DFT results

Task: estimate the DFT-r2SCAN result for Mn4TaW (P-3m1, No. 164).
Answer: E_hull 59 meV atom⁻¹, cohesive energy (E_coh) 4.80 eV per atom, N(E_F) 0.75 per eV per atom, bare linear specific-heat coefficient γ_b 10.68 mJ/(mol K²), theoretical density 11.74 g cm⁻³ and formation energy per atom including spin-orbit coupling 0.006 eV per atom

Q: What does DFT-r2SCAN give for Al2Ge2Yb (P-3m1, No. 164)?
A: The E_hull is 0.0 meV atom⁻¹, the cohesive energy (E_coh) is 3.89 eV per atom, the N(E_F) is 0.36 per eV per atom, the bare linear specific-heat coefficient γ_b is 4.20 mJ/(mol K²), the theoretical density is 5.94 g cm⁻³ and the formation energy per atom including spin-orbit coupling is -0.497 eV per atom.

Q: What does DFT-r2SCAN give for Ta2NbSi2 (P4/mbm)?
A: The E_hull is 58 meV atom⁻¹, the cohesive energy (E_coh) is 6.96 eV per atom, the N(E_F) is 0.61 per eV per atom, the bare linear specific-heat coefficient γ_b is 7.15 mJ/(mol K²), the theoretical density is 10.8 g cm⁻³ and the formation energy per atom including spin-orbit coupling is -0.622 eV per atom.

Task: estimate the DFT-r2SCAN result for Sc3ZrC2Te2 (P3m1).
Answer: E_hull 82 meV atom⁻¹, cohesive energy (E_coh) 5.71 eV per atom, N(E_F) 0.46 per eV per atom, bare linear specific-heat coefficient γ_b 8.64 mJ/(mol K²), theoretical density 5.74 g cm⁻³ and formation energy per atom including spin-orbit coupling -1.016 eV per atom

Task: estimate the r2SCAN+rVV10 result for BrClPY2 (P3m1, No. 156).
Answer: E_hull 2 meV atom⁻¹, cohesive energy (E_coh) 5.17 eV per atom, N(E_F) 0.25 per eV per atom, bare linear specific-heat coefficient γ_b 2.90 mJ/(mol K²) and theoretical density 4.16 g cm⁻³

Task: estimate the DFT-r2SCAN result for GeRhTa (P-6m2, No. 187).
Answer: E_hull 86 meV atom⁻¹, cohesive energy (E_coh) 6.29 eV per atom, N(E_F) 0.21 per eV per atom, bare linear specific-heat coefficient γ_b 1.47 mJ/(mol K²), theoretical density 13.01 g cm⁻³ and formation energy per atom including spin-orbit coupling -0.528 eV per atom

Task: estimate the DFT-r2SCAN result for Hf5N3Sc (C2/m, No. 12).
Answer: E_hull 75 meV atom⁻¹, cohesive energy (E_coh) 6.93 eV per atom, N(E_F) 0.37 per eV per atom, bare linear specific-heat coefficient γ_b 7.83 mJ/(mol K²), theoretical density 11.76 g cm⁻³ and formation energy per atom including spin-orbit coupling -1.347 eV per atom

Task: estimate the DFT-r2SCAN result for NbSbTi3 (P-1, No. 2).
Answer: E_hull 62 meV atom⁻¹, cohesive energy (E_coh) 4.90 eV per atom, N(E_F) 0.70 per eV per atom, bare linear specific-heat coefficient γ_b 8.20 mJ/(mol K²), theoretical density 6.61 g cm⁻³ and formation energy per atom including spin-orbit coupling -0.291 eV per atom

Q: What does DFT-r2SCAN give for AuLi2Tl (F-43m, No. 216)?
A: The E_hull is 6 meV atom⁻¹, the cohesive energy (E_coh) is 2.55 eV per atom, the N(E_F) is 0.30 per eV per atom, the bare linear specific-heat coefficient γ_b is 2.80 mJ/(mol K²), the theoretical density is 9.66 g cm⁻³ and the formation energy per atom including spin-orbit coupling is -0.404 eV per atom.

Q: What does DFT-r2SCAN give for Ca5Pt (C2/m, No. 12)?
A: The E_hull is 96 meV atom⁻¹, the cohesive energy (E_coh) is 3.02 eV per atom, the N(E_F) is 0.67 per eV per atom, the bare linear specific-heat coefficient γ_b is 9.48 mJ/(mol K²), the theoretical density is 3.14 g cm⁻³ and the formation energy per atom including spin-orbit coupling is -0.320 eV per atom.

Q: What does DFT-r2SCAN give for InNi4Ti5 (P4/m, No. 83)?
A: The E_hull is 26 meV atom⁻¹, the cohesive energy (E_coh) is 4.80 eV per atom, the N(E_F) is 0.78 per eV per atom, the bare linear specific-heat coefficient γ_b is 18.3 mJ/(mol K²) and the theoretical density is 6.73 g cm⁻³.

Task: estimate the DFT-r2SCAN result for AlCaMgSr (F-43m, No. 216).
Answer: E_hull 68 meV atom⁻¹, cohesive energy (E_coh) 2.41 eV per atom, N(E_F) 0.56 per eV per atom, bare linear specific-heat coefficient γ_b 5.32 mJ/(mol K²) and theoretical density 2.44 g cm⁻³

Q: What does DFT-r2SCAN give for AgAu4Ba2Si3 (P-4m2, No. 115)?
A: The E_hull is 67 meV atom⁻¹, the cohesive energy (E_coh) is 3.92 eV per atom, the N(E_F) is 0.38 per eV per atom, the bare linear specific-heat coefficient γ_b is 8.9 mJ/(mol K²), the theoretical density is 9.49 g cm⁻³ and the formation energy per atom including spin-orbit coupling is -0.477 eV per atom.

Task: estimate the DFT-r2SCAN result for AlCaPd (Imma, No. 74).
Answer: E_hull 36 meV atom⁻¹, cohesive energy (E_coh) 3.98 eV per atom, N(E_F) 0.40 per eV per atom, bare linear specific-heat coefficient γ_b 2.82 mJ/(mol K²) and theoretical density 4.97 g cm⁻³

Q: What does DFT-r2SCAN give for Zr2Nb3Si4 (P21/c)?
A: The E_hull is 0.0 meV atom⁻¹, the cohesive energy (E_coh) is 6.41 eV per atom, the N(E_F) is 0.32 per eV per atom, the bare linear specific-heat coefficient γ_b is 6.84 mJ/(mol K²) and the theoretical density is 6.34 g cm⁻³.

Q: What does DFT-r2SCAN give for ORh2Sc6 (P21/c, No. 14)?
A: The E_hull is 33 meV atom⁻¹, the cohesive energy (E_coh) is 5.39 eV per atom, the N(E_F) is 0.72 per eV per atom, the bare linear specific-heat coefficient γ_b is 15.21 mJ/(mol K²) and the theoretical density is 4.95 g cm⁻³.

Task: estimate the DFT-r2SCAN result for Mg2Ni3Sn (R-3m, No. 166).
Answer: E_hull 33 meV atom⁻¹, cohesive energy (E_coh) 3.64 eV per atom, N(E_F) 0.44 per eV per atom, bare linear specific-heat coefficient γ_b 6.18 mJ/(mol K²), theoretical density 6.34 g cm⁻³ and formation energy per atom including spin-orbit coupling -0.196 eV per atom

Q: What does DFT-r2SCAN give for C15 Mn2Tb (Fd-3m, No. 227)?
A: The E_hull is 0.0 meV atom⁻¹, the N(E_F) is 0.71 per eV per atom, the bare linear specific-heat coefficient γ_b is 5.01 mJ/(mol K²), the theoretical density is 7.39 g cm⁻³ and the non-4f contribution to the total magnetic moment is 0.00 μB per formula unit.

Q: What does DFT-r2SCAN give for LaNb2O6 (C2/m)?
A: The E_hull is 70 meV atom⁻¹, the cohesive energy (E_coh) is 6.90 eV per atom, the N(E_F) is 0.08 per eV per atom, the bare linear specific-heat coefficient γ_b is 1.62 mJ/(mol K²) and the theoretical density is 5.45 g cm⁻³.

Task: estimate the r2SCAN+rVV10 result for F5Hg2Tc (C2/m, No. 12).
Answer: E_hull 60 meV atom⁻¹, cohesive energy (E_coh) 3.35 eV per atom, N(E_F) 0.11 per eV per atom, bare linear specific-heat coefficient γ_b 2.08 mJ/(mol K²), theoretical density 7.09 g cm⁻³ and formation energy per atom including spin-orbit coupling -1.768 eV per atom

Task: estimate the DFT-r2SCAN result for Y3Rh9B2As (P-3m1).
Answer: E_hull 84 meV atom⁻¹, cohesive energy (E_coh) 5.85 eV per atom, N(E_F) 0.58 per eV per atom, bare linear specific-heat coefficient γ_b 20.4 mJ/(mol K²) and theoretical density 9.04 g cm⁻³

Q: What does DFT-r2SCAN give for AuZn2 (Cmcm, No. 63)?
A: The E_hull is 20 meV atom⁻¹, the cohesive energy (E_coh) is 2.30 eV per atom, the N(E_F) is 0.24 per eV per atom, the bare linear specific-heat coefficient γ_b is 1.65 mJ/(mol K²), the theoretical density is 11.98 g cm⁻³ and the formation energy per atom including spin-orbit coupling is -0.190 eV per atom.

Task: estimate the DFT-r2SCAN result for AuNb2Pt (Cmmm, No. 65).
Answer: E_hull 36 meV atom⁻¹, cohesive energy (E_coh) 5.90 eV per atom, N(E_F) 0.54 per eV per atom, bare linear specific-heat coefficient γ_b 5.12 mJ/(mol K²), theoretical density 14.36 g cm⁻³ and formation energy per atom including spin-orbit coupling -0.430 eV per atom

Q: What does DFT-r2SCAN give for AuGaScZn (F-43m, No. 216)?
A: The E_hull is 114 meV atom⁻¹, the cohesive energy (E_coh) is 3.44 eV per atom, the N(E_F) is 0.27 per eV per atom, the bare linear specific-heat coefficient γ_b is 2.52 mJ/(mol K²), the theoretical density is 9.20 g cm⁻³ and the formation energy per atom including spin-orbit coupling is -0.513 eV per atom.